MnPt12Sn3 [P4/mmm]
functional: DFT (r2SCAN)
electrons per atom (filled shells, Sn 5p): 2.5
band centre from the Fermi level (filled shells, Sn 5p): -5.29 eV

Mg2SiS4 [P-3m1]
functional: MACE-MPA-0 (machine-learned potential)
shear modulus (Hill average): 22.28 GPa
Young's modulus (Hill average): 58.59 GPa
elastic constant C11: 72.14 GPa
elastic constant C12: 41.98 GPa
elastic constant C13: 31.81 GPa
elastic constant C33: 128.0 GPa

cubic ZrTaMoIr [#216]
functional: DFT (r2SCAN)
electrons per atom (filled shells, Zr 4d): 3.0
band centre from the Fermi level (filled shells, Zr 4d): -3.10 eV
electrons per atom (filled shells, Ta 5d): 3.8
band centre from the Fermi level (filled shells, Ta 5d): -3.03 eV
electrons per atom (filled shells, Mo 4d): 5.5
band centre from the Fermi level (filled shells, Mo 4d): -2.23 eV

VO2 [C2/m], at 600 K
functional: r2SCAN+U
lattice thermal conductivity: 9.3 W/(m K)
isotopically pure lattice thermal conductivity: 9.3 W/(m K)
lattice thermal conductivity in 100 nm grains: 7.1 W/(m K)
lattice thermal diffusivity: 2.7 mm²/s
isochoric heat capacity: 3.41 MJ/(m³ K)
heat capacity weighted anharmonic linewidth percent of frequency: 3.3

alpha-FeSO3·3H2O
functional: r2SCAN+U+rVV10
calculated band gap: 3.5 eV

tetragonal Rh3Ir [#123]
functional: hybrid DFT (HSE06)
calculated band gap: 0.0 eV

Tl4CdI6 [P4/mnc]
functional: r2SCAN shifted to the HSE06 gap+SOC
calculated onset above band gap: 0.55 eV
onset of direct absorption at 10 per μm: 3.08 eV
direct absorption at 589 nm: 0.00 per μm
efficiency of an ideal solar cell 0.5 μm thick by direct absorption: 7.2 %

orthorhombic LiCa7Ge3H3 [#62], H_i defect, at the chemical potential limit most favorable to the defect
functional: r2SCAN with HSE06 band edges
formation energy with Fermi level at valence band top (charge +1): 0.17 eV
formation energy with Fermi level at valence band top (charge 0): 0.95 eV
formation energy with Fermi level at valence band top (charge -1): 1.14 eV

orthorhombic TiIr [#38]
functional: DFT (r2SCAN)
mean Bader charge (Ti): 1.54 e
mean Bader charge (Ir): -1.54 e

tetragonal BaPtIn5 [#123]
functional: DFT-PBEsol
elastic constant C33: 90.16 GPa
elastic constant C44: 29.28 GPa
Poisson's ratio (Hill average): 0.262
longitudinal speed of sound in a polycrystal: 3.431 km/s
transverse speed of sound in a polycrystal: 1.947 km/s
elastic Debye temperature: 219.1 K

trigonal In4NAs2P [#156]
functional: DFT-PBEsol
volume: 24 Å³ per atom

Sr(001)/graphite-type C(0001)
functional: r2SCAN+rVV10
remark: this method failed its lab check
work of separation: 0.77 J/m²
work of adhesion (at most twice the metal's surface energy): 0.77 J/m²
contact angle: 34 degrees

tetragonal SrMg4Pt2 [#136]
functional: DFT (r2SCAN)
elastic constant (C11): 89.7 GPa
elastic constant (C12): 44.7 GPa
elastic constant (C13): 53.1 GPa
elastic constant (C33): 106 GPa
elastic constant (C44): 34.5 GPa
elastic constant (C66): 25.2 GPa

beta-Si3N4 [#176], nearest-neighbor B_Si–V_N pair
functional: DFT (r2SCAN)
remark: B_Si–v_N(-2) has rearranged away from the named sites
metastable transition level above valence band (-1/-2): 3.93 eV

orthorhombic BaLaAsO [#26]
functional: r2SCAN+rVV10
gap slope with pressure: -29.3 meV/GPa
calculated gap slope with log volume: 1.38 eV
calculated least direct gap slope with log volume: 1.38 eV
hydrostatic bulk modulus: 47.1 GPa

orthorhombic La2RhCu [#38]
functional: DFT (r2SCAN)
width of hyperbolic range: 0.00 eV
mean interband ε2 from 800 to 2500 nm: 31

trigonal Ba3CeHf2O9 [#164]
functional: DFT (r2SCAN)
field gradient Vzz (Ce): -3.68 ×10²¹ V/m²
field gradient's asymmetry (Ce): 0.00
field gradient Vzz (Hf): 1.43 ×10²¹ V/m²
field gradient's asymmetry (Hf): 0.00
quadrupole coupling size (Hf): 116 MHz
highest NQR line (Hf): 25.0 MHz

trigonal Eu2H3Br [#164]
functional: DFT-PBEsol
largest spin moment on one atom: 6.621 μB

orthorhombic SrAl2O4 [#62]
functional: r2SCAN+D3(BJ)
hole mass (harmonic mean over directions): 1.254 m_e

LaAu2Bi [P63/mmc]
functional: r2SCAN+rVV10
reflectance (450 nm): 50 %
reflectance (550 nm): 47 %
reflectance (633 nm): 55 %
reflectance (650 nm): 56 %

monoclinic Ga2O3, Nb_Ga defect, 4i position, fractional coordinates 0.34, 0, 0.19
functional: r2SCAN with HSE06 band edges
remark: further charges may be stable
transition level above valence band (+2/+1): 2.97 eV

orthorhombic ordered Cd0.5Hg0.5S [#33]
functional: sX-LDA
calculated band gap: 1.0 eV

orthorhombic Ta3N5, p-type conduction
functional: r2SCAN+SOC
Seebeck coefficient at 600 K (doping 1e+18 per cm³): 623 μV/K
Seebeck coefficient at 600 K (doping 1e+19 per cm³): 426 μV/K
Seebeck coefficient at 600 K (doping 1e+20 per cm³): 236 μV/K
Seebeck coefficient at 600 K (doping 1e+21 per cm³): 81 μV/K

P6_3/mmc WSe2(0001)/Fm-3m CaF2(111) heterointerface
functional: r2SCAN+rVV10 with HSE06 band edges
valence offset (film less substrate): 4.50 eV
conduction offset (film less substrate): -3.58 eV

orthorhombic CaAg2GeS4 [#23], uniaxial strain ∥ [100]: +0.75%
functional: hybrid DFT (HSE06)
remark: without LO-TO splitting
highest zone-center phonon: 393 cm⁻¹

rhombohedral Rb3La3US8 [#166]
functional: r2SCAN+rVV10
volume: 32 Å³ per atom

tetragonal ScCoRuSi2 [#119]
functional: DFT (r2SCAN)
unscreened plasma energy of free electrons: 4.78 eV
least unscreened plasma energy over polarisations: 4.15 eV
lowest plasmon: 18.46 eV
plasmonic quality −ε1/ε2 at 633 nm: 0.14
sunlight absorbed by an opaque piece: 46 %
daylight through a 10 nm film: 32 %

tetragonal Mg2SnAs2Se [#119]
functional: DFT (r2SCAN)
bulk modulus: 52 GPa

(001) tetragonal NpAl2Ge surface [#123]
functional: DFT (r2SCAN)
adsorption energy of F by r2SCAN: -2.274 eV

Zn2TeS [Cm], Zn vacancy, site 2a at 0.23 0 0.75, in the growth that favours it most
functional: r2SCAN with HSE06 band edges
formation energy with Fermi level in mid gap: 0.72 eV

triclinic Ca2CrN3 [#2]
functional: DFT (r2SCAN)
isochoric specific heat at 298 K: 0.647 J/(g K)

rhombohedral Mg4Ag5In [#166]
functional: DFT (r2SCAN)
magnetic moment: 0.0 μB per atom